Computed values

Task: estimate the r2SCAN meta-GGA result for RhPt<sub>3</sub>Sn<sub>2</sub> (space group Pmc2<sub>1</sub>, orthorhombic).
Answer: occupation n_5p per Sn atom 2.6 and DOS-weighted average of E − E<sub>F</sub> over occupied Sn 5p states -4.67 eV